{"compound": "AuMnHf2", "space_group": "P4/mmm", "method": "PET-OMat-S (machine-learned potential)", "remark": "without LO-TO splitting", "highest optical phonon frequency at Γ [1/cm]": 210}
{"compound": "spodiosite-type Ca2AsO4Cl", "method": "r2SCAN", "remark": "without LO-TO splitting", "highest optical phonon frequency at Γ [1/cm]": 876}